First-principles data

SrNiZn2Ga [Imm2]
functional: DFT (r2SCAN)
bare Drude plasma energy: 5.17 eV
minimum unscreened ħω_p over polarizations: 4.41 eV
lowest-energy plasmon: 11.99 eV
−Re(ε)/Im(ε) at a wavelength of 633 nm: 0.43
α_s (opaque sample): 35 %
VLT (10 nm film): 32 %

orthorhombic PtTe [Cmcm, no. 63]
functional: DFT (r2SCAN)
bare Drude plasma energy: 6.25 eV
minimum unscreened ħω_p over polarizations: 2.92 eV
lowest-energy plasmon: 17.43 eV
−Re(ε)/Im(ε) at a wavelength of 633 nm: 0.47
α_s (opaque sample): 38 %

rhombohedral La2Y2In [R-3m, no. 166]
functional: DFT (r2SCAN)
bare Drude plasma energy: 2.79 eV
minimum unscreened ħω_p over polarizations: 2.13 eV
lowest-energy plasmon: 11.12 eV
−Re(ε)/Im(ε) at a wavelength of 633 nm: 0.24
α_s (opaque sample): 39 %
VLT (10 nm film): 20 %

cubic Sc4CoGa12 [Im-3m, no. 229]
functional: DFT (r2SCAN)
bare Drude plasma energy: 3.79 eV
lowest-energy plasmon: 14.74 eV
−Re(ε)/Im(ε) at a wavelength of 633 nm: 0.02
α_s (opaque sample): 36 %
VLT (10 nm film): 18 %
average interband dielectric loss factor ε″ over the 800–2500 nm band: 56

rhombohedral La2Ir3Ga [R-3m, no. 166]
functional: DFT (r2SCAN)
bare Drude plasma energy: 3.80 eV
lowest-energy plasmon: 12.81 eV
−Re(ε)/Im(ε) at a wavelength of 633 nm: 0.04
α_s (opaque sample): 42 %
VLT (10 nm film): 22 %
hyperbolic window width: 0.00 eV

cubic ScAuZnGa [F-43m, no. 216]
functional: DFT (r2SCAN)
bare Drude plasma energy: 5.92 eV
lowest-energy plasmon: 13.52 eV
−Re(ε)/Im(ε) at a wavelength of 633 nm: 0.51
α_s (opaque sample): 36 %
VLT (10 nm film): 23 %
average interband dielectric loss factor ε″ over the 800–2500 nm band: 30

monoclinic PdInBi3 [C2/m, no. 12]
functional: r2SCAN+rVV10
bare Drude plasma energy: 4.29 eV
minimum unscreened ħω_p over polarizations: 3.56 eV
lowest-energy plasmon: 11.53 eV
−Re(ε)/Im(ε) at a wavelength of 633 nm: 0.40
α_s (opaque sample): 30 %
VLT (10 nm film): 14 %

tetragonal Ni2IrAu [P4/mmm, no. 123]
functional: DFT (r2SCAN)
bare Drude plasma energy: 4.91 eV
minimum unscreened ħω_p over polarizations: 3.71 eV
lowest-energy plasmon: 23.27 eV
−Re(ε)/Im(ε) at a wavelength of 633 nm: 0.82
α_s (opaque sample): 27 %
VLT (10 nm film): 19 %

monoclinic Pd8SbTe2 [C2/m, no. 12]
functional: DFT (r2SCAN)
bare Drude plasma energy: 4.11 eV
minimum unscreened ħω_p over polarizations: 3.08 eV
lowest-energy plasmon: 13.09 eV
−Re(ε)/Im(ε) at a wavelength of 633 nm: 0.25
α_s (opaque sample): 43 %
VLT (10 nm film): 31 %

tetragonal V2CrNi [P4/mmm, no. 123]
functional: DFT (r2SCAN)
bare Drude plasma energy: 3.89 eV
minimum unscreened ħω_p over polarizations: 3.42 eV
lowest-energy plasmon: 15.93 eV
α_s (opaque sample): 41 %
VLT (10 nm film): 17 %
hyperbolic window width: 0.00 eV

cubic MgCo2Ge [Fm-3m, no. 225]
functional: DFT (r2SCAN)
bare Drude plasma energy: 3.99 eV
lowest-energy plasmon: 18.66 eV
α_s (opaque sample): 47 %
VLT (10 nm film): 24 %
average interband dielectric loss factor ε″ over the 800–2500 nm band: 21

rhombohedral BaCa2Mg9 [R-3m, no. 166]
functional: DFT (r2SCAN)
bare Drude plasma energy: 3.92 eV
lowest-energy plasmon: 9.72 eV
−Re(ε)/Im(ε) at a wavelength of 633 nm: 1.2
α_s (opaque sample): 25 %
VLT (10 nm film): 35 %
hyperbolic window width: 0.00 eV

YSc3Ru2 [P4/mmm]
functional: DFT (r2SCAN)
bare Drude plasma energy: 3.66 eV
minimum unscreened ħω_p over polarizations: 3.31 eV
lowest-energy plasmon: 11.63 eV
α_s (opaque sample): 44 %
VLT (10 nm film): 31 %
hyperbolic window width: 0.00 eV

YMgRhPd [F-43m]
functional: DFT (r2SCAN)
bare Drude plasma energy: 4.60 eV
lowest-energy plasmon: 12.67 eV
−Re(ε)/Im(ε) at a wavelength of 633 nm: 0.75
α_s (opaque sample): 35 %
VLT (10 nm film): 38 %
average interband dielectric loss factor ε″ over the 800–2500 nm band: 32

orthorhombic SrPtGe2 [Cmcm, no. 63]
functional: DFT (r2SCAN)
bare Drude plasma energy: 4.62 eV
minimum unscreened ħω_p over polarizations: 2.69 eV
lowest-energy plasmon: 13.17 eV
−Re(ε)/Im(ε) at a wavelength of 633 nm: 0.08
α_s (opaque sample): 44 %
VLT (10 nm film): 37 %

TaZn8 [I4/mmm]
functional: DFT (r2SCAN)
bare Drude plasma energy: 4.96 eV
minimum unscreened ħω_p over polarizations: 4.84 eV
lowest-energy plasmon: 13.75 eV
α_s (opaque sample): 39 %
VLT (10 nm film): 14 %
hyperbolic window width: 0.00 eV

orthorhombic Sc2ZrAg [Imm2, no. 44]
functional: DFT (r2SCAN)
bare Drude plasma energy: 2.67 eV
minimum unscreened ħω_p over polarizations: 1.90 eV
lowest-energy plasmon: 4.94 eV
transparency bandwidth above the plasmon resonance: 0.00 eV
−Re(ε)/Im(ε) at a wavelength of 633 nm: 0.11
α_s (opaque sample): 41 %

tetragonal BaNi2Al2 [P4/nmm, no. 129]
functional: DFT (r2SCAN)
bare Drude plasma energy: 4.22 eV
minimum unscreened ħω_p over polarizations: 2.59 eV
lowest-energy plasmon: 11.44 eV
−Re(ε)/Im(ε) at a wavelength of 633 nm: 0.56
α_s (opaque sample): 37 %
VLT (10 nm film): 35 %

orthorhombic YIrAl4 [Cmcm, no. 63]
functional: DFT (r2SCAN)
bare Drude plasma energy: 4.48 eV
minimum unscreened ħω_p over polarizations: 2.69 eV
lowest-energy plasmon: 16.31 eV
−Re(ε)/Im(ε) at a wavelength of 633 nm: 0.19
α_s (opaque sample): 39 %
VLT (10 nm film): 23 %

hexagonal YTc2 [P63/mmc, no. 194]
functional: DFT (r2SCAN)
bare Drude plasma energy: 4.02 eV
minimum unscreened ħω_p over polarizations: 3.93 eV
lowest-energy plasmon: 10.05 eV
−Re(ε)/Im(ε) at a wavelength of 633 nm: 0.29
α_s (opaque sample): 33 %
VLT (10 nm film): 16 %

tetragonal Ca4LaZn5 [P4/mmm, no. 123]
functional: DFT (r2SCAN)
bare Drude plasma energy: 4.60 eV
minimum unscreened ħω_p over polarizations: 3.99 eV
lowest-energy plasmon: 11.54 eV
−Re(ε)/Im(ε) at a wavelength of 633 nm: 0.45
α_s (opaque sample): 33 %
VLT (10 nm film): 35 %

CoNi2AgN [P4/mmm]
functional: DFT (r2SCAN)
bare Drude plasma energy: 3.25 eV
minimum unscreened ħω_p over polarizations: 2.77 eV
lowest-energy plasmon: 14.53 eV
−Re(ε)/Im(ε) at a wavelength of 633 nm: 0.02
α_s (opaque sample): 49 %
VLT (10 nm film): 36 %

CaMgAg4In2 [R-3m]
functional: DFT (r2SCAN)
bare Drude plasma energy: 6.26 eV
minimum unscreened ħω_p over polarizations: 5.96 eV
lowest-energy plasmon: 10.34 eV
−Re(ε)/Im(ε) at a wavelength of 633 nm: 0.75
α_s (opaque sample): 27 %
VLT (10 nm film): 26 %

monoclinic Ti4RhIr [C2/m, no. 12]
functional: DFT (r2SCAN)
bare Drude plasma energy: 3.88 eV
minimum unscreened ħω_p over polarizations: 3.17 eV
lowest-energy plasmon: 11.48 eV
α_s (opaque sample): 40 %
VLT (10 nm film): 13 %
hyperbolic window width: 0.00 eV